Calculated properties

| Compound | Symmetry | Functional | Result |
|---|---|---|---|
| LiMgB₁₅C₃N₁₂ | P3̄ | r2SCAN | conventional cell volume (Z = 2) 604.2 Å³; volume per atom 9.440 Å³ |
| B2 AuCd | Pm-3m | SevenNet-l3i5 (machine-learned potential) | unit cell volume 39.29 Å³; number of formula units Z 1 |